| compound | symmetry | case | method | remark | result |
|---|---|---|---|---|---|
| Mg2ScO2(BO3) | Pbam | positive charge carriers (holes) | HSE06 + SOC | - | Seebeck coefficient S at T = 900 K and doping concentration 1e+18 cm⁻³ 820 uV/K; Seebeck coefficient S at T = 900 K and doping concentration 1e+19 cm⁻³ 622 uV/K; Seebeck coefficient S at T = 900 K and doping concentration 1e+20 cm⁻³ 424 uV/K; Seebeck coefficient S at T = 900 K and doping concentration 1e+21 cm⁻³ 232 uV/K |
| CsNp(AsO4)2 | P-3 | - | r2SCAN+U | - | minimum arsenic–oxygen bond distance d_min 1.63 Å; minimum neptunium–oxygen bond distance d_min 2.14 Å; minimum cesium–oxygen bond distance d_min 3.25 Å |
| Ba2ScAlTe5 | Cmc21 | - | r2SCAN+rVV10 | - | distance to the convex hull 7 meV per atom; atomization energy per atom 4.29 eV atom⁻¹; density ρ 5.29 g/cm3; formation energy with SOC -1.514 eV atom⁻¹ |
| Y4MnFeZn2C2 | I4/mmm | - | r²SCAN | doubtful | Debye temperature from elastic constants 395.0 K |
| PbGaNpCl6 | P-31c | - | r2SCAN+U | - | m(Np) 3.71 μ_B |
| KAsOF4 | P21/c | positive charge carriers (holes) | r2SCAN + SOC | The holes are so heavy that they may hop rather than move in bands, which the calculation assumes | Seebeck coefficient S at room temperature and doping concentration 1e+18 cm⁻³ 761 uV/K; Seebeck coefficient S at room temperature and doping concentration 1e+19 cm⁻³ 563 uV/K; Seebeck coefficient S at room temperature and doping concentration 1e+20 cm⁻³ 364 uV/K; Seebeck coefficient S at room temperature and doping concentration 1e+21 cm⁻³ 165 uV/K |
| SrMgSF2 | P4mm | - | PET-MAD-S 1.6 (machine-learned potential) | - | minimum optical phonon frequency ω_min at the Γ point (imaginary modes negative) 137.4 cm⁻¹ |
| BaV2O6 | C2/m | (010) slab, slab thickness = 5.6 Å | HISS | doubtful: it includes the strain energy of another functional's geometry | surface formation energy 0.18 J/m2 |